{"compound": "amorphous La61Al39 oxynitride with 5% N", "method": "r2SCAN+rVV10", "remark": "a learned potential made the glass", "high-frequency dielectric constant": 3.88, "static dielectric constant (electronic + ionic)": 19.8}
{"compound": "glassy HfO₂-ZrO₂-SiO₂ (28 mol% ZrO₂ and 12 mol% SiO₂, balance HfO₂)", "method": "r2SCAN+rVV10", "remark": "a learned potential made the glass", "high-frequency dielectric constant": 4.29, "static dielectric constant (electronic + ionic)": 18.9}
{"compound": "glassy Al₂O₃-HfO₂ (48.5 mol% HfO₂, balance Al₂O₃)", "method": "r2SCAN+rVV10", "remark": "a learned potential made the glass", "high-frequency dielectric constant": 3.36, "static dielectric constant (electronic + ionic)": 12.7}
{"compound": "glassy In₂O₃-SiO₂-ZnO (29.4 mol% SiO₂ and 23.5 mol% ZnO, balance In₂O₃)", "method": "r2SCAN+rVV10", "remark": "a learned potential made the glass", "high-frequency dielectric constant": 3.90, "static dielectric constant (electronic + ionic)": 13.7}
{"compound": "glassy Se₅₃Te₁₇Sb₁₆Ge₁₄", "method": "r2SCAN+rVV10", "remark": "a learned potential made the glass", "high-frequency dielectric constant": 9.63, "static dielectric constant (electronic + ionic)": 20.7}
{"compound": "amorphous Al61Si25B14 oxide", "method": "r2SCAN+rVV10", "remark": "a learned potential made the glass", "high-frequency dielectric constant": 2.53, "static dielectric constant (electronic + ionic)": 6.46}
{"compound": "glassy TiO₂-ZrO₂-Ta₂O₅ (39.5 mol% ZrO₂ and 16.3 mol% Ta₂O₅, balance TiO₂)", "method": "r2SCAN+rVV10", "remark": "a learned potential made the glass", "high-frequency dielectric constant": 4.82, "static dielectric constant (electronic + ionic)": 23.5}
{"compound": "glassy Y₂O₃-doped ZrO₂ (10.5 mol% Y₂O₃)", "method": "r2SCAN+rVV10", "remark": "a learned potential made the glass", "high-frequency dielectric constant": 4.53, "static dielectric constant (electronic + ionic)": 23.4}
{"compound": "glassy Ta₂O₅-HfO₂-Al₂O₃-ZrO₂ (27.8 mol% Ta₂O₅, 22.2 mol% ZrO₂ and 11.1 mol% Al₂O₃, balance HfO₂)", "method": "r2SCAN+rVV10", "remark": "a learned potential made the glass", "high-frequency dielectric constant": 4.13, "static dielectric constant (electronic + ionic)": 17.4}
{"compound": "glassy ZnO-doped SiO₂ (18 mol% ZnO)", "method": "r2SCAN+rVV10", "remark": "a learned potential made the glass", "high-frequency dielectric constant": 2.28, "static dielectric constant (electronic + ionic)": 4.81}
{"compound": "glassy SiO₂-SnO₂-Ga₂O₃-In₂O₃ (34.4 mol% SnO₂, 14.6 mol% Ga₂O₃ and 12.7 mol% In₂O₃, balance SiO₂)", "method": "r2SCAN+rVV10", "remark": "a learned potential made the glass", "high-frequency dielectric constant": 3.48, "static dielectric constant (electronic + ionic)": 11.3}
{"compound": "glassy Ge₄₈S₃₇Se₁₅", "method": "r2SCAN+rVV10", "remark": "a learned potential made the glass", "high-frequency dielectric constant": 9.69, "static dielectric constant (electronic + ionic)": 19.2}
{"compound": "glassy Hf₀.₆Al₀.₂Zr₀.₁₄Si₀.₀₆O₀.₇₈N₀.₇₅", "method": "r2SCAN+rVV10", "remark": "a learned potential made the glass", "high-frequency dielectric constant": 5.48, "static dielectric constant (electronic + ionic)": 22.2}
{"compound": "glassy S₅₀Sb₃₁Se₁₂Ge₇", "method": "r2SCAN+rVV10", "remark": "a learned potential made the glass", "high-frequency dielectric constant": 7.30, "static dielectric constant (electronic + ionic)": 17.1}
{"compound": "glassy Ga₀.₃₆In₀.₃₂Zn₀.₃₂O₁.₃₄", "method": "r2SCAN+rVV10", "remark": "a learned potential made the glass", "high-frequency dielectric constant": 4.02, "static dielectric constant (electronic + ionic)": 14.2}
{"compound": "glassy Zr₀.₉₁Hf₀.₀₉O₂", "method": "r2SCAN+rVV10", "remark": "a learned potential made the glass", "high-frequency dielectric constant": 4.81, "static dielectric constant (electronic + ionic)": 24.1}
{"compound": "glassy TiO₂-SiO₂-HfO₂ (37 mol% SiO₂ and 24 mol% HfO₂, balance TiO₂)", "method": "r2SCAN+rVV10", "remark": "a learned potential made the glass", "high-frequency dielectric constant": 3.73, "static dielectric constant (electronic + ionic)": 13.1}
{"compound": "glassy Si₀.₆₂N₀.₃₂H₀.₀₆ (mass density 2.383 g cm⁻³)", "method": "r2SCAN+rVV10", "remark": "a learned potential made the glass", "high-frequency dielectric constant": 9.49, "static dielectric constant (electronic + ionic)": 13.2}
{"compound": "glassy HfO₂-doped ZnO (20 mol% HfO₂)", "method": "r2SCAN+rVV10", "remark": "a learned potential made the glass", "high-frequency dielectric constant": 4.12, "static dielectric constant (electronic + ionic)": 15.0}
{"compound": "glassy Se₆₃Ge₂₅Te₁₂", "method": "r2SCAN+rVV10", "remark": "a learned potential made the glass", "high-frequency dielectric constant": 6.74, "static dielectric constant (electronic + ionic)": 9.77}
{"compound": "glassy HfO₂-Ta₂O₅-ZrO₂ (17 mol% Ta₂O₅ and 16.4 mol% ZrO₂, balance HfO₂)", "method": "r2SCAN+rVV10", "remark": "a learned potential made the glass", "high-frequency dielectric constant": 4.44, "static dielectric constant (electronic + ionic)": 20.3}
{"compound": "amorphous Ge21As9Se70", "method": "r2SCAN+rVV10", "remark": "a learned potential made the glass", "high-frequency dielectric constant": 6.43, "static dielectric constant (electronic + ionic)": 8.89}
{"compound": "amorphous Hf42Si24Zr23Al11 oxide", "method": "r2SCAN+rVV10", "remark": "a learned potential made the glass", "high-frequency dielectric constant": 3.70, "static dielectric constant (electronic + ionic)": 14.9}
{"compound": "amorphous Al68Y32 oxide", "method": "r2SCAN+rVV10", "remark": "a learned potential made the glass", "high-frequency dielectric constant": 3.18, "static dielectric constant (electronic + ionic)": 11.5}
{"compound": "amorphous Si69Y31 oxynitride with 50% N", "method": "r2SCAN+rVV10", "remark": "a learned potential made the glass", "high-frequency dielectric constant": 3.73, "static dielectric constant (electronic + ionic)": 11.4}
{"compound": "glassy Y₂O₃-doped SiO₂ (14.9 mol% Y₂O₃)", "method": "r2SCAN+rVV10", "remark": "a learned potential made the glass", "high-frequency dielectric constant": 2.58, "static dielectric constant (electronic + ionic)": 6.84}